First-principles data

formula, symmetry, method, result
Cd₄Al₆O₁₂Te, "I-43m, #217", r2SCAN, elastic modulus c11 140 GPa; elastic modulus c12 90.4 GPa; elastic modulus c44 41.4 GPa
V2CoIrGe2, Pm, r2SCAN, elastic modulus c46 13.0 GPa
K₂Pt(NO₂)₄Br₂, "P2₁/c, #14", r2SCAN, elastic modulus c44 11.9 GPa; elastic modulus c55 12.3 GPa; elastic modulus c66 7.0 GPa; elastic modulus c15 1.8 GPa; elastic modulus c25 0.2 GPa; elastic modulus c35 2.4 GPa
Ti₆CuTe₂, "P-62m, #189", r2SCAN, elastic modulus c11 221 GPa; elastic modulus c12 98.8 GPa; elastic modulus c13 74.5 GPa; elastic modulus c33 188 GPa; elastic modulus c44 65.3 GPa